{"compound": "RuAg", "space_group": "R-3m", "method": "DFT-PBEsol", "remark": "doubtful", "unit-cell volume (hexagonal axes, 6 atoms) [Å³]": 88.64}
{"compound": "Sc₄O", "space_group": "No. 64", "method": "DFT-r2SCAN", "unit-cell volume [Å³]": 387.0, "number of formula units Z": 4}
{"compound": "C16H14Ag4I5N", "space_group": "Pc", "method": "r²SCAN+rVV10", "unit-cell volume (80 atoms) [Å³]": 1168}
{"compound": "ordered Ga₀.₂₅Al₀.₇₅Sb₀.₅As₀.₅", "space_group": "No. 160", "method": "AM05", "unit-cell volume (hexagonal axes) [Å³]": 627.6, "number of atoms in the cell": 24, "volume per atom [Å³]": 26.15}
{"compound": "ScAlZrSe₅", "space_group": "No. 31", "method": "r²SCAN+rVV10", "unit-cell volume (32 atoms) [Å³]": 846.7}
{"compound": "CsSmCdSe₃", "space_group": "No. 63", "method": "PBE+D3", "unit-cell volume (Z = 4) [Å³]": 760.1, "volume per atom [Å³]": 31.67}
{"compound": "LaThOF₅", "space_group": "No. 187", "method": "DFT-r2SCAN", "unit-cell volume [Å³]": 106.3, "number of formula units Z": 1, "volume per atom [Å³]": 13.29}
{"compound": "rock salt AgF", "method": "OFR2", "unit-cell volume [Å³]": 116.6, "number of formula units Z": 4, "volume per atom [Å³]": 14.58}
{"compound": "In₂Ta₃Cl₉", "space_group": "No. 12", "method": "r²SCAN+rVV10", "unit-cell volume (56 atoms) [Å³]": 1384, "volume per atom [Å³]": 24.72}
{"compound": "SnPbTi₂O₆", "space_group": "No. 107", "method": "DFT-r2SCAN", "unit-cell volume [Å³]": 267.1, "number of atoms in the cell": 20}
{"compound": "HfZrTi2Ni2Ru2", "space_group": "P-4m2", "method": "DFT-r2SCAN", "unit-cell volume [Å³]": 122.8, "number of formula units Z": 1, "volume per atom [Å³]": 15.35}
{"compound": "orthorhombic CuTe", "method": "rVV10", "unit-cell volume (Z = 2) [Å³]": 94.96, "volume per atom [Å³]": 23.74}
{"compound": "Ba₂PdPuO₆", "space_group": "No. 148", "method": "r²SCAN+U", "unit-cell volume (hexagonal axes, Z = 3) [Å³]": 443.4, "volume per atom [Å³]": 14.78}
{"compound": "CsCl-type LiAg", "space_group": "No. 221", "method": "DFT-r2SCAN", "unit-cell volume [Å³]": 31.04, "number of formula units Z": 1}
{"compound": "GaAlTe₃", "space_group": "No. 9", "method": "PET-OMat-S (machine-learned potential)", "unit-cell volume [Å³]": 662.2, "number of atoms in the cell": 20}
{"compound": "CuNiH₃", "space_group": "No. 221", "method": "r²SCAN+rVV10", "unit-cell volume (Z = 1) [Å³]": 32.24}
{"compound": "Co4V2SiGe3", "space_group": "Amm2", "method": "DFT-PBEsol", "remark": "doubtful", "unit-cell volume [Å³]": 260.3, "number of formula units Z": 2}
{"compound": "Pb₅Mg₂O₁₂", "space_group": "No. 12", "method": "r²SCAN+rVV10", "unit-cell volume [Å³]": 534.3, "number of formula units Z": 2}
{"compound": "YHgSTe", "space_group": "No. 166", "method": "r²SCAN+rVV10", "unit-cell volume (hexagonal axes, 24 atoms) [Å³]": 669.1, "volume per atom [Å³]": 27.88}
{"compound": "CdBeSSe", "space_group": "No. 31", "method": "SevenNet-0 (machine-learned potential)", "unit-cell volume [Å³]": 171.2, "number of formula units Z": 2}
{"compound": "Fe₂Al₃", "space_group": "No. 164", "method": "HISS", "unit-cell volume (5 atoms) [Å³]": 76.86}
{"compound": "Li₃CuB₄C₄", "space_group": "No. 10", "method": "DFT-PBE", "unit-cell volume [Å³]": 96.70, "number of formula units Z": 1}
{"compound": "In₅Ga₂As₃P₄", "space_group": "No. 160", "method": "DFT-r2SCAN", "unit-cell volume (hexagonal axes) [Å³]": 1063, "number of atoms in the cell": 42}
{"compound": "Nb₂AgCo₃", "space_group": "No. 166", "method": "DFT-r2SCAN", "unit-cell volume (hexagonal axes) [Å³]": 245.7, "number of atoms in the cell": 18}